In4Pd2Lu5 in Pbam by r²SCAN -> formation energy from the elements -0.75 eV/atom
CaAg2Cl4 in C2/m by r²SCAN -> formation energy from the elements -1.50 eV/atom
Hf2H4Se3S in Cm by HSE06+D3(BJ) -> formation energy from the elements -0.93 eV/atom
AmNa2IO6 in R-3 by r²SCAN -> formation energy from the elements -1.64 eV/atom
CsNa2As in Pmmn by r2SCAN+rVV10 -> formation energy from the elements -0.52 eV/atom
SiP in C2/m by r²SCAN -> formation energy from the elements -0.13 eV/atom [measured: SiP (Cmc21): formation enthalpy -62 kJ/mol (298 K, relative to white phosphorus)]
CaO in Pm-3m by r²SCAN -> formation energy from the elements -2.74 eV/atom [measured: CaO (Fm-3m): formation enthalpy -635.09 kJ/mol, or -3.2911 eV/atom]
Ca2NF in I41/amd by r²SCAN -> formation energy from the elements -2.27 eV/atom
CoFePt2 in Imm2 by HSE06 (remark: doubtful: it includes the strain energy of another functional's geometry) -> formation energy from the elements -0.35 eV/atom
Ru3HoB2 in P6/mmm by r²SCAN -> formation energy from the elements -0.53 eV/atom
MgAg2GeS2Te2 in Fmm2 by LDA (remark: doubtful: it includes the strain energy of another functional's geometry) -> formation energy from the elements -0.34 eV/atom
Pd2Al in Pnma by RPBE -> formation energy from the elements -0.80 eV/atom
AlAuPt2 in P4/mmm by r²SCAN -> formation energy from the elements -0.66 eV/atom
InIrPdCa2 in Pmmn, superlattice with 2/2 periodicity by GGA-PBEsol -> formation energy from the elements -0.57 eV/atom
GeAs2Te4 in R-3m by r2SCAN+rVV10 -> formation energy from the elements 0.00 eV/atom
Ag2BaSiTe3Se in P1 by r2SCAN+rVV10 -> formation energy from the elements -0.68 eV/atom
SrGeN in R-3m by r2SCAN+rVV10 -> formation energy from the elements -0.66 eV/atom
In3LuC3 in P63/mmc by PET-OMat-S (machine-learned potential) -> formation energy from the elements 0.49 eV/atom
K3TiO3NH2 in P-1 by r²SCAN -> formation energy from the elements -1.74 eV/atom
TlPd5Te in P4/mmm by r²SCAN -> formation energy from the elements -0.29 eV/atom
La2Pd3Zn6 in P-62m by r²SCAN -> formation energy from the elements -0.53 eV/atom
Sr4Bi2O in I4mm by PBEsol+D3 (remark: doubtful) -> formation energy from the elements -1.72 eV/atom
Ga2SeS4 in I4/m by GGA-PBEsol -> formation energy from the elements -0.46 eV/atom
PtRu2Ta in I-4m2 by r2SCAN+rVV10 -> formation energy from the elements -0.42 eV/atom
Fe5CrTa6 in Cmmm by r²SCAN -> formation energy from the elements -0.03 eV/atom
RhYC2 in Amm2 by r²SCAN -> formation energy from the elements -0.43 eV/atom
GaY4GeTe2 in P2/m by r2SCAN+rVV10 -> formation energy from the elements -1.25 eV/atom
NpGa2TlBr6 in P21/c by r2SCAN+U -> formation energy from the elements -1.17 eV/atom
Ni4TiHf2Ge4 in Immm by GGA-PBEsol -> formation energy from the elements -0.70 eV/atom
ZnAgLa3 in Cmcm by r²SCAN -> formation energy from the elements -0.23 eV/atom
Rh2Ni2WNb in Imm2 by SevenNet-l3i5 (machine-learned potential) -> formation energy from the elements -0.14 eV/atom
Mg3Pt3Zn2 in Immm by r²SCAN -> formation energy from the elements -0.72 eV/atom